DFT results

tin monotelluride in I4/mmm by MS-B86bl → unit cell volume 264.5 Å³, number of atoms in the cell 8
MnFe2Co4Ni5 in Pmm2 by MACE-MPA-0 (machine-learned potential) → unit cell volume (Z = 1) 135.1 Å³
hexagonal tripotassium antimonide by optB88-vdW → unit-cell volume 338.6 Å³, number of formula units Z 2, volume per atom 42.33 Å³
Pt2NiAl in P4/mmm by MACE-MPA-0 (machine-learned potential) → unit cell volume (Z = 1) 55.41 Å³, volume per atom 13.85 Å³
Ga2HfSe2S2 in P-3m1 by r2SCAN meta-GGA → conventional cell volume (Z = 2) 346.2 Å³, volume per atom 24.73 Å³
elemental antimony in P6_3/mmc by AM05 → unit cell volume (2 atoms) 52.05 Å³, volume per atom 26.02 Å³
MgPb in P6_3/mmc by r2SCAN meta-GGA → unit-cell volume (4 atoms) 111.1 Å³
RbNiAs in P4/nmm by r2SCAN meta-GGA → volume of the unit cell 183.9 Å³, number of atoms in the cell 6
CuAgHfP2 in Cm by r2SCAN meta-GGA → unit cell volume 172.0 Å³, number of atoms in the cell 10
PrAsO4 in I41/amd by r2SCAN meta-GGA → unit cell volume (Z = 4) 350.9 Å³, volume per atom 14.62 Å³
GaB2NAs2 in P3m1 by DFT (PBEsol) → unit-cell volume 78.00 Å³, number of formula units Z 1
Si2Ge5C in P3m1 by DFT (PBEsol) → unit cell volume 153.7 Å³, number of formula units Z 1